Computed values

Within AM05, ZnMg₂O₃ in P-3m1 (remark: doubtful: it includes the strain energy of another functional's geometry) is found to have a formation energy from the elements of -2.2 eV per atom. Within DFT (r2SCAN), ZnCuLuAs₂ in P3m1 is found to have a formation energy from the elements of -0.7 eV per atom. CsCl-type AlCo was studied in vdW-DF-cx, where its formation energy from the elements equals -0.6 eV per atom. In the lab, it shows a formation enthalpy of -110 kJ/mol. Sr5Co14C10 in Fmmm was studied in DFT-PBE, where its formation energy from the elements equals 0.2 eV per atom. Hg₅Mg₅SrBa in Pmmm was studied in BEEF-vdW (remark: doubtful: it includes the strain energy of another functional's geometry), where its formation energy from the elements equals -0.2 eV per atom. LaPO4 in P21/c was studied in DFT (r2SCAN), where its formation energy from the elements equals -3.3 eV per atom. Experimentally, LaPO4 (P21/c) has a formation enthalpy of -1912.5 kJ/mol (monoclinic, 298 K). Within DFT (r2SCAN), CoSr₃ON₂ in P4/mmm is found to have a formation energy from the elements of -1.3 eV per atom. Within WC, V4NiPd in Cmmm (remark: doubtful: it includes the strain energy of another functional's geometry) is found to have a formation energy from the elements of -0.2 eV per atom. ZnMgO₂ in Pna2₁ was studied in PBEsol+D3 (remark: doubtful: it includes the strain energy of another functional's geometry), where its formation energy from the elements equals -2.1 eV per atom. Within r²SCAN+U, Pu₃YO₈ in R-3m is found to have a formation energy from the elements of -3.5 eV per atom. lacunar spinel V₄GaSe₈ in F-43m was studied in r²SCAN+D3, where its formation energy from the elements equals -0.9 eV per atom. Within DFT (r2SCAN), Pt₈Fe₂Ta in C2/m is found to have a formation energy from the elements of -0.4 eV per atom. Ga₂InP₃ in C2/m was studied in DFT-PBEsol, where its formation energy from the elements equals -0.2 eV per atom. Within r²SCAN+rVV10, CdTl₂GeS₄ in I-42m is found to have a formation energy from the elements of -0.6 eV per atom. La₈As₅P in I-4 was studied in r²SCAN+rVV10, where its formation energy from the elements equals -1.6 eV per atom. Within r²SCAN+U, Fe2Ti6O15 in Pmm2 is found to have a formation energy from the elements of -2.9 eV per atom. Mn₅YGe₃ in Cmcm was studied in DFT (r2SCAN), where its formation energy from the elements equals -0.3 eV per atom. YMoSe3 in P-1 was studied in r²SCAN+rVV10, where its formation energy from the elements equals -1.3 eV per atom. AgMnOSe in P4/nmm was studied in DFT (r2SCAN), where its formation energy from the elements equals -0.9 eV per atom. Within hybrid DFT (HSE06), GaInN₂ in I-42d is found to have a formation energy from the elements of -0.2 eV per atom. Within hybrid DFT (HSE06), CaRb₂H₄ in I4/mmm (remark: doubtful: it includes the strain energy of another functional's geometry) is found to have a formation energy from the elements of -0.4 eV per atom. Within DFT (r2SCAN), a randomly substituted solid solution of Mg₀.₅₀₈Ca₀.₄₉₂O in Fm-3m is found to have a formation energy from the elements of -3.0 eV per atom. Within MACE-MPA-0 (machine-learned potential), NiLiPd₆Pt₄ in I4/mmm is found to have a formation energy from the elements of -0.1 eV per atom. AuPd₅Nb₆ in Immm was studied in DFT (r2SCAN), where its formation energy from the elements equals -0.3 eV per atom.